First-principles data

[PET-MAD (a learned potential that was trained on r2SCAN), at its own relaxed structure and not DFT's] boron sulfide-I: unit cell volume (Z = 8) = 854.0 Å³, volume per atom = 21.35 Å³
[DFT-PBEsol] tetragonal CoSn2 (cobalt distannide) (I4/mcm): unit-cell volume = 212.8 Å³, number of atoms in the cell = 12
[r2SCANh] rhombohedral Ta4Li2O11 (R-3c): unit cell volume (hexagonal axes) = 1216 Å³, number of formula units Z = 6
[DFT-r2SCAN] cubic ZnCu2Hf (Fm-3m): unit cell volume = 229.0 Å³, number of formula units Z = 4
[r2SCAN+U] rhombohedral SrCo3C4O12 (R3): unit-cell volume (hexagonal axes) = 637.8 Å³, number of formula units Z = 3, volume per atom = 10.63 Å³
[r2SCAN+rVV10] orthorhombic InNH3F3 (Aem2): cell volume V (32 atoms) = 339.5 Å³
[PET-OMat-S+D3(BJ) (machine-learned potential)] tetragonal Ti2CaSrO6 (P4/mmm): conventional cell volume = 117.6 Å³, number of formula units Z = 1
[DFT-r2SCAN] cubic Al (aluminum) (Ia-3): conventional cell volume (16 atoms) = 378.0 Å³
[SevenNet-l3i5 (machine-learned potential)] tetragonal Ni8Nb (I4/mmm): volume of the unit cell (18 atoms) = 206.4 Å³
[DFT-r2SCAN] monoclinic AlMn6CaGe5 (Cm): unit cell volume (Z = 2) = 411.8 Å³
[MS2] Ga2Al2PAs3 (Fmm2): volume of the conventional unit cell (32 atoms) = 714.9 Å³
[DFT-PBE] tetragonal BiScPb2O6 (P4/mmm): unit-cell volume = 147.5 Å³, number of atoms in the cell = 10
[r2SCAN+rVV10] LuBiTe3 (R3m): volume of the unit cell (hexagonal axes, 15 atoms) = 504.5 Å³
[PET-OMat-S (machine-learned potential)] tetragonal AuMn2Ge (P4/mmm): unit-cell volume = 59.78 Å³, number of atoms in the cell = 4, volume per atom = 14.95 Å³
[DFT-r2SCAN] dolerophanite (copper oxysulfate): volume of the conventional unit cell = 381.1 Å³, number of formula units Z = 4
[DFT (LDA)] hexagonal AlGaTi (P-6m2): volume of the unit cell = 45.30 Å³, number of formula units Z = 1
[r2SCAN+rVV10] tetragonal Mn3Rb4Cl4F8 (I4/mmm): cell volume V (Z = 2) = 918.8 Å³
[DFT-PBEsol] K2Tl3InI6 (C2): cell volume = 992.6 Å³, number of formula units Z = 2, volume per atom = 41.36 Å³
[DFT-PBEsol] tetragonal Ga3InCo4La2 (P-4m2): cell volume = 172.7 Å³, number of formula units Z = 1, volume per atom = 17.27 Å³
[DFT-r2SCAN] orthorhombic SrSc2O4 (strontium scandate) (Ama2): conventional cell volume (Z = 4) = 475.7 Å³, volume per atom = 16.99 Å³
[DFT-r2SCAN] tetragonal Hf4MnN5 (I4/m): conventional cell volume = 229.0 Å³, number of formula units Z = 2, volume per atom = 11.45 Å³
[AM05+SOC] CsSrIrH6 (F-43m): unit-cell volume (Z = 4) = 541.2 Å³
[DFT-PBEsol] cubic Ga4PN3 (P-43m): unit cell volume = 110.2 Å³, number of atoms in the cell = 8
[DFT (LDA)] orthorhombic Fe2MnSi3 (Cmmm): volume of the conventional unit cell = 150.4 Å³, number of atoms in the cell = 12